crystal & symmetry & case & theory & remark & result \\
\hline
MnCo2AuN & P4/mmm & - & r2SCAN meta-GGA & - & imaginary part of the interband dielectric function at 0.5 eV 24; imaginary part of the interband dielectric function at 0.75 eV 23; imaginary part of the interband dielectric function at 1 eV 17; imaginary part of the interband dielectric function at 1.25 eV 21; imaginary part of the interband dielectric function at 1.5 eV 21; imaginary part of the interband dielectric function at 2 eV 20 \\
Li2In2SiS6 & Cc & - & r2SCAN+rVV10 & - & total magnetic moment per atom 0.00 Bohr magnetons per atom \\
Rh2Se3 & R-3m & - & r2SCAN+rVV10 & - & mass density 7.87 g/cm^3; energy relative to competing phases 132 meV per atom; cohesive energy E_c 4.34 eV atom⁻¹; DOS at the Fermi level 0.47 per eV per atom \\
CeNi4Al & Cmmm & - & r2SCAN meta-GGA & - & reflectivity at 450 nm 57 %; reflectivity at 550 nm 60 %; reflectivity at 633 nm 63 %; reflectivity at 650 nm 64 % \\
CuInSnS4 & Imma & - & r2SCAN+rVV10 & - & bulk modulus 82 GPa \\
Ag2SbAlTe4 & I-4 & - & DFT (PBEsol) & - & lowest zone-center optical phonon frequency (negative if imaginary) 22.25 1/cm \\
Ba2Y2O5 & C2/m & substitutional K on the Ba site (K_Ba) & r2SCAN with HSE06 band edges & - & acceptor level (0/−) above E_v 0.90 eV; acceptor level (0/−) below E_c 3.45 eV \\
SrRuRhSi2 & I-4m2 & - & r2SCAN meta-GGA & - & E_form -0.88 eV atom⁻¹ \\
YZn(110)/NbRuSb(110) & - & - & r2SCAN+rVV10 & this method failed a lab check: work of separation & ideal work of separation 2.92 J/m^2 \\
(2 0 -1)-oriented Sc2CoGeSi surface & C2/m & - & r2SCAN meta-GGA & - & work function 3.25 eV \\
Nb2W & - & (001)-oriented film, about 10 Å thick & HSE06 hybrid DFT & - & D(E) averaged from about 0.2 eV below to about 0.2 eV above E_F 0.834 states/eV per atom \\
tin(IV) iodate & P-1 & interstitial Sn (Sn_i) & HSE06 hybrid DFT & further charges may be stable & transition level (4+/2+) above E_v 1.75 eV; transition level (4+/2+) below E_c 2.45 eV; transition level (2+/0) above E_v 2.31 eV; transition level (2+/0) below E_c 1.90 eV \\